Calculated properties

| crystal | space group | functional | result |
|---|---|---|---|
| Na2Ni2PaS4 | C2/m | r²SCAN | nearest neighbours (Ni–S) 2.28 Å; nearest neighbours (Pa–S) 2.66 Å; nearest neighbours (Na–S) 2.88 Å |
| CaCu3Ga2Sb2O12 | Pn-3 | r²SCAN | nearest neighbours (Cu–O) 1.97 Å; nearest neighbours (Ga–O) 1.98 Å; nearest neighbours (Sb–O) 1.99 Å; nearest neighbours (Ca–O) 2.63 Å |
| FrCuF4 | P4/mbm | r²SCAN | nearest neighbours (Cu–F) 1.76 Å; nearest neighbours (Fr–F) 3.20 Å |
| Ba3PbCl4F4 | P4mm | r²SCAN | nearest neighbours (Pb–F) 2.57 Å; nearest neighbours (Ba–F) 2.64 Å; nearest neighbours (Pb–Cl) 3.10 Å; nearest neighbours (Ba–Cl) 3.20 Å |